First-principles data

* Ir₇Ta in #225, at 600 K: r2SCAN median mean free path (MFP) of heat-conducting phonons 18 nm, median vg of heat-carrying phonons 2.1 km/s, median lifetime of the phonons responsible for heat conduction 8.8 ps
* ordered Mg₀.₅Zn₀.₅Te in #31, at 300 K: r²SCAN+rVV10 median mean free path (MFP) of heat-conducting phonons 180 nm, median vg of heat-carrying phonons 1.8 km/s, median lifetime of the phonons responsible for heat conduction 100 ps
* CdLi₂SiO₄ in #31, at 600 K: r2SCAN median mean free path (MFP) of heat-conducting phonons 25 nm, median vg of heat-carrying phonons 2.6 km/s, median lifetime of the phonons responsible for heat conduction 8.6 ps
* Hg₃AsS₄Cl in #186, at 300 K: r²SCAN+rVV10 median mean free path (MFP) of heat-conducting phonons 20 nm, median vg of heat-carrying phonons 1.3 km/s, median lifetime of the phonons responsible for heat conduction 10 ps
* PtSrTeO₆ in #149, at 300 K: r2SCAN median mean free path (MFP) of heat-conducting phonons 37 nm, median vg of heat-carrying phonons 2.6 km/s, median lifetime of the phonons responsible for heat conduction 15 ps
* CoNiLa₂O₆ in #148, at 600 K: r²SCAN+U median mean free path (MFP) of heat-conducting phonons 2.1 nm, median vg of heat-carrying phonons 2.5 km/s, median lifetime of the phonons responsible for heat conduction 1.1 ps
* CrVP₂O₈F₂ in #2, at 300 K: r²SCAN+U median mean free path (MFP) of heat-conducting phonons 30 nm, median vg of heat-carrying phonons 3.7 km/s, median lifetime of the phonons responsible for heat conduction 7.8 ps
* PaLaN₂Te in #107, at 600 K: r2SCAN median mean free path (MFP) of heat-conducting phonons 6.3 nm, median vg of heat-carrying phonons 2.4 km/s, median lifetime of the phonons responsible for heat conduction 3.5 ps